DFT results

Compound & Symmetry & System & Theory & Remark & Result \\
\hline
cubic GaN & - & conduction electrons & HSE06+SOC & - & maximum power factor per unit relaxation time (PF/τ) at 300 K 1.8 ×10¹⁰ W/(m K² s); maximum power factor per unit relaxation time (PF/τ) at 600 K 5.0 ×10¹⁰ W/(m K² s); maximum power factor per unit relaxation time (PF/τ) at 900 K 8.9 ×10¹⁰ W/(m K² s) \\
palmierite-type Ba$_{3}$V$_{2}$O$_{8}$ & - & hole-type charge carriers & HSE06+SOC & - & maximum power factor per unit relaxation time (PF/τ) at 300 K 12 ×10¹⁰ W/(m K² s); maximum power factor per unit relaxation time (PF/τ) at 600 K 21 ×10¹⁰ W/(m K² s); maximum power factor per unit relaxation time (PF/τ) at 900 K 21 ×10¹⁰ W/(m K² s) \\
Ag$_{2}$SiSe$_{3}$ & P2$_{1}$/c & conduction electrons & r2SCAN+SOC & - & maximum PF/τ at 900 K with a Seebeck coefficient of at least 100 μV/K in magnitude 8.8 ×10¹⁰ W/(m K² s) \\
Al$_{2}$Se$_{3}$ & Cc & hole-type charge carriers & HSE06+SOC & - & maximum power factor per unit relaxation time (PF/τ) at 300 K 11 ×10¹⁰ W/(m K² s); maximum power factor per unit relaxation time (PF/τ) at 600 K 23 ×10¹⁰ W/(m K² s); maximum power factor per unit relaxation time (PF/τ) at 900 K 30 ×10¹⁰ W/(m K² s) \\
Ba$_{2}$(C$_{3}$O$_{3}$N$_{3}$)(OCN) & P$\bar{1}$ & hole-type charge carriers & r2SCAN+SOC & The holes are so heavy that they may hop rather than move in bands, which the calculation assumes & maximum power factor per unit relaxation time (PF/τ) at 300 K 3.2 ×10¹⁰ W/(m K² s); maximum power factor per unit relaxation time (PF/τ) at 600 K 3.8 ×10¹⁰ W/(m K² s); maximum power factor per unit relaxation time (PF/τ) at 900 K 4.4 ×10¹⁰ W/(m K² s) \\
ScSbO4 & Cmmm & electrons & HSE06+SOC & - & maximum power factor per unit relaxation time (PF/τ) at 300 K 2.6 ×10¹⁰ W/(m K² s); maximum power factor per unit relaxation time (PF/τ) at 600 K 7.4 ×10¹⁰ W/(m K² s); maximum power factor per unit relaxation time (PF/τ) at 900 K 14 ×10¹⁰ W/(m K² s) \\
Rb$_{3}$TiF$_{7}$ & P4/mbm & conduction electrons & HSE06+SOC & The electrons are so heavy that they may hop rather than move in bands, which the calculation assumes & maximum power factor per unit relaxation time (PF/τ) at 300 K 1.3 ×10¹⁰ W/(m K² s); maximum power factor per unit relaxation time (PF/τ) at 600 K 0.83 ×10¹⁰ W/(m K² s); maximum power factor per unit relaxation time (PF/τ) at 900 K 0.59 ×10¹⁰ W/(m K² s) \\
KSbP$_{2}$S$_{6}$ & P2$_{1}$ & hole-type charge carriers & r2SCAN+SOC & - & maximum power factor per unit relaxation time (PF/τ) at 300 K 5.1 ×10¹⁰ W/(m K² s); maximum power factor per unit relaxation time (PF/τ) at 600 K 10 ×10¹⁰ W/(m K² s); maximum power factor per unit relaxation time (PF/τ) at 900 K 12 ×10¹⁰ W/(m K² s) \\
cubic La$_{2}$O$_{3}$ & Ia$\bar{3}$ & conduction electrons & HSE06+SOC & - & maximum power factor per unit relaxation time (PF/τ) at 900 K 11 ×10¹⁰ W/(m K² s) \\
Sc$_{4}$Se$_{5}$S & C2/m & conduction electrons & HSE06+SOC & - & maximum power factor per unit relaxation time (PF/τ) at 300 K 7.2 ×10¹⁰ W/(m K² s); maximum power factor per unit relaxation time (PF/τ) at 600 K 14 ×10¹⁰ W/(m K² s); maximum power factor per unit relaxation time (PF/τ) at 900 K 20 ×10¹⁰ W/(m K² s) \\
AgHg$_{2}$InS$_{4}$ & I$\bar{4}$2m & hole-type charge carriers & r2SCAN+SOC & The undoped crystal's own electrons and holes change the coefficient by 10 μV/K or more up to 10¹⁹ per cm³ at 600 K and up to 10²⁰ at 900 K, and the second set's often at heavier doping and lower temperature too. Those values, of which some even have their sign reversed, hang on the gap, and on giving electrons and holes the same relaxation time. r2SCAN usually makes a gap too narrow. HSE06 gives these bands a gap of 0.90 eV & maximum PF/τ at 300 K with a Seebeck coefficient of at least 100 μV/K in magnitude 11 ×10¹⁰ W/(m K² s) \\
NaOH·H$_{2}$O & Pbca & conduction electrons & r2SCAN+SOC & - & maximum power factor per unit relaxation time (PF/τ) at 300 K 2.9 ×10¹⁰ W/(m K² s); maximum power factor per unit relaxation time (PF/τ) at 600 K 8.4 ×10¹⁰ W/(m K² s); maximum power factor per unit relaxation time (PF/τ) at 900 K 15 ×10¹⁰ W/(m K² s) \\
Bi$_{2}$TeS$_{5}$ & Cmcm & hole-type charge carriers & r2SCAN+SOC & The undoped crystal's own electrons and holes change the coefficient by 10 μV/K or more up to 10¹⁹ per cm³ at 600 K and up to 10²⁰ at 900 K, and the second set's often at heavier doping and lower temperature too. Those values, of which some even have their sign reversed, hang on the gap, and on giving electrons and holes the same relaxation time. r2SCAN usually makes a gap too narrow. HSE06 gives these bands a gap of 0.59 eV & maximum power factor per unit relaxation time (PF/τ) at 300 K 19 ×10¹⁰ W/(m K² s); maximum power factor per unit relaxation time (PF/τ) at 600 K 32 ×10¹⁰ W/(m K² s); maximum power factor per unit relaxation time (PF/τ) at 900 K 42 ×10¹⁰ W/(m K² s) \\
BaPd(IO$_{3}$)$_{4}$ & P1 & conduction electrons & HSE06+SOC & - & maximum power factor per unit relaxation time (PF/τ) at 300 K 10 ×10¹⁰ W/(m K² s); maximum power factor per unit relaxation time (PF/τ) at 600 K 14 ×10¹⁰ W/(m K² s); maximum power factor per unit relaxation time (PF/τ) at 900 K 13 ×10¹⁰ W/(m K² s) \\
CaMg$_{2}$As$_{2}$ & P$\bar{3}$m1 & hole-type charge carriers & r2SCAN+SOC & - & maximum PF/τ at 300 K with a Seebeck coefficient of at least 100 μV/K in magnitude 4.0 ×10¹⁰ W/(m K² s); maximum PF/τ at 600 K with a Seebeck coefficient of at least 100 μV/K in magnitude 17 ×10¹⁰ W/(m K² s) \\
CaAs & P$\bar{6}$2m & hole-type charge carriers & r2SCAN+SOC & The undoped crystal's own electrons and holes change the coefficient by 10 μV/K or more up to 10¹⁹ per cm³ at 300 K, up to 10²⁰ at 600 K and up to 10²⁰ at 900 K, and the second set's often at heavier doping and lower temperature too. Those values, of which some even have their sign reversed, hang on the gap, and on giving electrons and holes the same relaxation time. r2SCAN can close a real gap. HSE06 gives these bands a gap of 0.27 eV & maximum power factor per unit relaxation time (PF/τ) at 300 K 3.6 ×10¹⁰ W/(m K² s); maximum power factor per unit relaxation time (PF/τ) at 600 K 13 ×10¹⁰ W/(m K² s); maximum power factor per unit relaxation time (PF/τ) at 900 K 23 ×10¹⁰ W/(m K² s) \\